| Compound | Symmetry | Theory | Hull distance [meV/atom] | E_coh [eV per atom] | ρ [g/cc] |
|---|---|---|---|---|---|
| SrCaCd2F8 (strontium calcium cadmium fluoride) | I-4m2, tetragonal | r²SCAN | 17 | 4.44 | 5.03 |